formula, space group, functional, result, experimental value
CuGeNb3Ti, "C2, monoclinic", DFT (PBEsol), calculated density 8.04 g/cc; electronic density of states at the Fermi level N(EF) 0.70 per eV per atom, -
CGd2I2, "P-3m1, trigonal", r²SCAN+rVV10, calculated density 6.96 g/cc; formation energy with respect to competing phases 50 meV/atom; energy of cohesion 4.97 eV atom⁻¹, -
CoMnO3, Cmmm, r²SCAN+U, calculated density 5.39 g/cc; formation energy with respect to competing phases 140 meV/atom, -
Cu2Na2S4Zr, "C2/m, monoclinic", DFT (r2SCAN), calculated density 3.91 g/cc; formation energy with respect to competing phases -2 meV/atom; energy of cohesion 4.27 eV atom⁻¹, -
F6RbSbTl2, "P1, triclinic", r²SCAN+rVV10, calculated density 6.12 g/cc; energy of cohesion 3.75 eV atom⁻¹, -
Na3S3Sn, "R-3, rhombohedral", r²SCAN+rVV10, calculated density 2.83 g/cc; formation energy with respect to competing phases 47 meV/atom; energy of cohesion 3.36 eV atom⁻¹, -
In2LiPt, "Cmcm, orthorhombic", DFT (r2SCAN), calculated density 8.81 g/cc; energy of cohesion 3.56 eV atom⁻¹; electronic density of states at the Fermi level N(EF) 0.316 per eV per atom, -
F8SnTi, "Pc, monoclinic", r²SCAN+rVV10, calculated density 4.12 g/cc; formation energy with respect to competing phases 36 meV/atom; energy of cohesion 4.67 eV atom⁻¹, -
NiGe2, Cmce, DFT (r2SCAN), calculated density 7.62 g/cc; formation energy with respect to competing phases 89 meV/atom; energy of cohesion 4.22 eV atom⁻¹; electronic density of states at the Fermi level N(EF) 0.37 per eV per atom, -
CrO12OsSr4Tc2, "P21, monoclinic", DFT (r2SCAN), calculated density 6.72 g/cc; formation energy with respect to competing phases 2 meV/atom; energy of cohesion 5.70 eV atom⁻¹, -
As2SSe2, "C2/m, monoclinic", rev-vdW-DF2, calculated density 4.86 g/cc; formation energy with respect to competing phases 10 meV/atom, -
LiNiN, P21/c, r²SCAN+rVV10, calculated density 4.73 g/cc; formation energy with respect to competing phases 28 meV/atom; energy of cohesion 4.06 eV atom⁻¹, -
HgMo2PbS4, "P-3m1, trigonal", DFT (r2SCAN), calculated density 6.72 g/cc; formation energy with respect to competing phases 72 meV/atom; energy of cohesion 3.96 eV atom⁻¹; electronic density of states at the Fermi level N(EF) 0.15 per eV per atom, -
Cs2Pb2S3, "R-3m, rhombohedral", DFT (r2SCAN), calculated density 4.36 g/cc; energy of cohesion 3.15 eV atom⁻¹, -
NiSe, "P4/nmm, tetragonal", r²SCAN+rVV10, calculated density 6.43 g/cc; energy of cohesion 4.07 eV atom⁻¹; electronic density of states at the Fermi level N(EF) 0.571 per eV per atom, "NiSe (phase not stated): density 7.36 g/cm³, cohesive energy 728 kJ/mol (heats of formation)"
N3TaZn2, "Cmc21, orthorhombic", DFT (r2SCAN), calculated density 7.78 g/cc; formation energy with respect to competing phases -107 meV/atom; energy of cohesion 4.90 eV atom⁻¹, -